Simulation summary

[HSE06] perovskite LuGaO3 in Pnma: cell volume (20 atoms) = 214.0 Å³
[r²SCAN] ScZrC2 in R-3m: unit cell volume (hexagonal axes) = 155.5 Å³, number of formula units Z = 3
[r²SCAN] AgCuAl2Te4 in I-4: unit cell volume = 463.3 Å³, number of formula units Z = 2, volume per atom = 28.96 Å³
[GGA-PBE] TmSmNi17 in R3m: unit cell volume (hexagonal axes) = 711.9 Å³, number of atoms in the cell = 57
[HISS] V2Rh in C2/m: volume of the unit cell (Z = 4) = 157.0 Å³
[r²SCAN] RhGe2 in I4/mcm: unit cell volume = 188.2 Å³, number of atoms in the cell = 12
[GGA-PBEsol] Mg3Sc4Ru in P4/mmm: volume of the conventional unit cell = 169.7 Å³, number of atoms in the cell = 8
[r²SCAN] BaWO3 in Pm-3m: conventional cell volume (Z = 1) = 66.03 Å³
[r2SCAN+SOC] Be4Zn4S7Se in P3m1: cell volume V = 277.6 Å³, number of formula units Z = 1
[GGA-PBEsol] Rb4NiO4 in C2/m: unit cell volume = 351.3 Å³, number of formula units Z = 2, volume per atom = 19.52 Å³
[HSE06] Sc7Ni2Te2 in Imm2: unit-cell volume = 473.6 Å³, number of formula units Z = 2
[r²SCAN] Sn4C3Ge in P-4m2: unit-cell volume = 150.1 Å³, number of formula units Z = 1, volume per atom = 18.76 Å³
[HISS] Co5Al4Pb in P4/mmm (remark: doubtful): unit-cell volume = 143.8 Å³, number of formula units Z = 1
[r²SCAN] Li4CdIrO6 in C2: unit cell volume (Z = 2) = 240.5 Å³
[GGA-PBEsol] Pb2SeS in P-4m2: volume of the conventional unit cell = 147.7 Å³, number of atoms in the cell = 4
[r2SCAN+rVV10] MoZn4In7Sn4Sb15Br in P1: cell volume V (32 atoms) = 1025 Å³